First-principles data

Ni15PdAl4 (P4/mmm) | r²SCAN | theoretical band gap E_g 0.00 eV